Simulation summary

When zinc-blende cadmium(II) sulfide is calculated with DFT-PBEsol, the electron effective mass is 0.11 m0. Experiment gives CdS (P63mc) an electron mass of 0.2 m_e (0 K). We ran DFT-PBEsol on AlPd (#198) and found that its bulk resistivity at room temperature is 14.1 micro-ohm cm. When PdRb2Se6 (#84) is calculated with r²SCAN+rVV10, the magnetic moment per atom is 0.00 μB/atom. When Bi3Na2K (#47) is calculated with r²SCAN+rVV10, the plasma energy (minimum over polarisation directions) is 2.83 eV, the solar absorptivity of a planar surface is 38 %, the −ε′/ε″ (555 nm) is 1.16, the reflectance at 555 nm is 63 % and the reflectance contrast between polarisations at 555 nm is 75 points. When Ca2ZnN2 (I4/mmm) (at 4 GPa) is calculated with PET-OMAD-S (machine-learned potential), the lowest ω_opt(Γ) (< 0 if imaginary) is 156.2 1/cm, the isotropic average of the lattice thermal conductivity tensor at 300 K is 11.81 W/m·K, the lattice thermal conductivity perpendicular to the c axis at 300 K is 11.55 W/m·K, the lattice thermal conductivity in the c direction at 300 K is 12.32 W/m·K and the mean κ_lat of the monoisotopic crystal at T = 300 K is 12.38 W/m·K. When C14 Os2Ce is calculated with DFT-r2SCAN, the D_calc is 15.81 g cm⁻³, the energy above the convex hull of competing phases is -109 meV/atom, the cohesive energy of the solid is 6.98 eV atom⁻¹ and the density of states at the Fermi energy is 1.04 per eV per atom. We ran r²SCAN+U on NiMnI4 (Imma) and found that its highest magnetic moment on any atom is 4.62 Bohr magnetons, its magnetization is 0.00 T and its energy change from FM to the most stable non-FM ordering is -5 meV per magnetic atom. We ran DFT-PBEsol on HfTaC2 (P4/nmm) (2 + 2 superlattice) and found that its bulk resistivity at room temperature is 23.7 micro-ohm cm. We ran rVV10 on YRbS2 (#166) and found that its electron effective mass is 0.55 m0. We ran DFT-r2SCAN on RbHClF (#8) and found that its D_calc is 2.34 g cm⁻³. When RbAuC4 (Pmma) is calculated with r²SCAN+rVV10, the plasma energy (minimum over polarisation directions) is 0.30 eV, the solar absorptivity of a planar surface is 70 %, the −ε′/ε″ (1064 nm) is 0.00, the reflectance at 1064 nm is 38 %, the T_vis (daylight, 10 nm thick film) is 70 % and the reflectance contrast between polarisations at 1064 nm is 43 points. When PtPb2I6 (#14) is calculated with DFT-HSE06, the theoretical smallest direct gap is 1.94 eV. When ZrRb2As2 (#72) is calculated with HSE06 with spin-orbit coupling, the bandgap calculated using HSE06 with SOC is 1.20 eV, the HSE06 spin splitting at the valence band maximum is 0.000 meV, the HSE06 Rashba coefficient αR at the VBM is 0.00 eV Å, the spin splitting at the bottom of the conduction band with the HSE06 hybrid functional is 0.000 meV, the HSE06 conduction-band-edge Rashba constant is 0.00 eV Å and the valley splitting energy at the top of the valence band with the HSE06 hybrid functional is 0.000 meV. When potassium iodate (#146) is calculated with DFT-r2SCAN, the magnetic moment per atom is 0.00 μB/atom. When In5RhLu (#123) is calculated with DFT-r2SCAN, the average volume per atom is 22.3 Å³/atom. We ran GW (G0W0 from PBE) on bromellite (beryllia) (external pressure of 3 GPa) and found that its theoretical direct gap Eg,dir is 10.54 eV. When BeO (P63mc) at ambient pressure is measured, the band gap is 10.5 eV. We ran r²SCAN+rVV10 on ScMgAgCl6 (#149) and found that its heat of formation is -1.99 eV atom⁻¹. We ran DFT-PBE on CuRhRuNb (#99) and found that its average volume per atom is 14.5 Å³/atom. We ran DFT-PBE on Be2Pt3U (#191) and found that its D_calc is 15.36 g cm⁻³, its energy above the convex hull of competing phases is 32 meV/atom, its cohesive energy of the solid is 5.73 eV atom⁻¹ and its density of states at the Fermi energy is 1.25 per eV per atom. When AlLuCO (#156) is calculated with DFT-HSE06, the theoretical smallest direct gap is 3.25 eV. We ran rev-vdW-DF2 on germanium(II) chloride (#62) and found that its average volume per atom is 24.9 Å³/atom. When Mo3W (#10) is calculated with DFT-PBEsol (remark: without LO-TO splitting), the highest Γ-point phonon frequency is 265 1/cm. We ran DFT-r2SCAN on tribarium silicate (#140) and found that its magnetic moment per atom is 0.00 μB/atom. When Ag2RuO6As (#12) is calculated with DFT-r2SCAN, the D_calc is 6.03 g cm⁻³, the energy above the convex hull of competing phases is 64 meV/atom and the cohesive energy of the solid is 4.04 eV atom⁻¹.